Computed values

According to PET-OMat-S (machine-learned potential), Ni3TeO6 (R3) has a cell volume (hexagonal axes, 30 atoms) of 322.3 Å³ and a volume per atom of 10.74 Å³.
At the SevenNet-l3i5 (machine-learned potential) level, PdSe (P63mc) (remark: doubtful: it relaxed to a cell whose proportions differ from the given one's by over 8%) shows a unit cell volume (Z = 2) of 92.04 Å³.
At the WC level, SnSi7 (P-4m2) shows a unit-cell volume of 172.9 Å³ and a number of atoms in the cell of 8.
At the r²SCAN level, ScAgSe2 (P-421m) shows a unit cell volume of 175.7 Å³, a number of formula units Z of 2 and a volume per atom of 21.97 Å³.